H6 Na2 O6 Zr1 [P-3, trigonal] | r²SCAN+rVV10 | volume of the unit cell 141.0 Å³ | number of formula units Z 1 | volume per atom 9.400 Å³